- wurtz-stannite SnCdAg2S4: PET-OMAD-S (machine-learned potential) conventional cell volume 380.4 Å³, number of atoms in the cell 16, volume per atom 23.77 Å³
- ordered Ta0.25Nb0.75C (Pmm2): GGA-PBE volume of the conventional unit cell (8 atoms) 89.86 Å³
- MnGa2S4 (P-3m1): r²SCAN+rVV10 (remark: not the ground state) unit cell volume (7 atoms) 144.0 Å³, volume per atom 20.58 Å³
- In3Sc6CdMg2 (C2/m): r²SCAN+D3(BJ)-ATM unit-cell volume (24 atoms) 527.6 Å³, volume per atom 21.98 Å³
- CdK2SiSe4 (I-42m): HSE volume of the conventional unit cell 518.2 Å³, number of formula units Z 2, volume per atom 32.38 Å³
- Ni2TaIn (P4/mmm): r²SCAN+rVV10 volume of the unit cell 59.24 Å³, number of atoms in the cell 4
- Al2Os (P6222): r²SCAN conventional cell volume (Z = 3) 124.6 Å³, volume per atom 13.85 Å³
- WSi2 (P6/mmm): SevenNet-0 (machine-learned potential) unit cell volume (3 atoms) 42.58 Å³
- Ba3Si6O9N4 (P3): r²SCAN volume of the conventional unit cell 309.8 Å³, number of atoms in the cell 22
- InCuTe2 (R3m): PET-MAD-S 1.6 (machine-learned potential) unit cell volume (hexagonal axes) 361.7 Å³, number of atoms in the cell 12, volume per atom 30.14 Å³
- Sn3La4GeO14 (R-3m): r²SCAN unit cell volume (hexagonal axes) 897.6 Å³, number of atoms in the cell 66, volume per atom 13.60 Å³
- PbSnBeMgP2As2 (P1): HSE volume of the unit cell 191.3 Å³, number of formula units Z 1
- Sn5Ge4Pb3 (Cm): GGA-PBEsol unit-cell volume 767.8 Å³, number of formula units Z 2, volume per atom 31.99 Å³
- ordered CdS0.6Se0.4 (R3m): LDA volume of the unit cell (hexagonal axes, 30 atoms) 768.6 Å³
- HgYCsSe3 (Cmcm): LAK unit cell volume 794.9 Å³, number of atoms in the cell 24, volume per atom 33.12 Å³
- Pd3NiLa2As4 (C222): r²SCAN volume of the unit cell (20 atoms) 380.2 Å³
- rocksalt LaP: r²SCAN+rVV10 cell volume V (Z = 4) 221.4 Å³, volume per atom 27.67 Å³
- YBeC2 (Pbam): r²SCAN unit-cell volume 172.3 Å³, number of formula units Z 4
- Al4Ni5Se12 (P2/m): r²SCAN+rVV10 unit cell volume (21 atoms) 431.1 Å³
- InNaCs2I4 (P2/m): GGA-PBEsol unit cell volume 362.4 Å³, number of formula units Z 1
- Pb3Nb4 (I4/mmm): r²SCAN cell volume V 297.3 Å³, number of formula units Z 2
- HRhS2 (Pmn21): HSE06+D3 cell volume 126.2 Å³, number of atoms in the cell 8, volume per atom 15.78 Å³
- Mo2Ta (I4/mmm): EAM (force field) unit cell volume 97.78 Å³, number of formula units Z 2
- Mg3ZnO4 (Pmmm): GGA-PBEsol cell volume 75.51 Å³, number of atoms in the cell 8, volume per atom 9.439 Å³
- K2TlBiF6 (R3): r²SCAN unit cell volume (hexagonal axes) 606.9 Å³, number of formula units Z 3
- Ba2Cu2ThTe5 (C2/m): r²SCAN+rVV10 conventional cell volume 631.0 Å³, number of atoms in the cell 20
- Sc2SiSe (C2/m): r²SCAN unit cell volume (8 atoms) 165.1 Å³
- delafossite AgAlO2 (R-3m): PET-MAD-S 1.6 (machine-learned potential) unit cell volume (hexagonal axes) 132.2 Å³, number of formula units Z 3
- BaSr2Ca3Si2Cl4 (C2): GGA-PBEsol (remark: doubtful: it relaxed to a cell whose proportions differ from the given one's by over 8%) volume of the unit cell (24 atoms) 684.4 Å³, volume per atom 28.52 Å³
- InCaSe2 (P4/mmm): GGA-PBEsol conventional cell volume 100.5 Å³, number of atoms in the cell 4
- SbTeBr (Pnma): r²SCAN+D4 unit-cell volume 399.2 Å³, number of formula units Z 4
- Cu2Pt5Pd (I4/mmm): GGA-PBEsol unit-cell volume (16 atoms) 225.8 Å³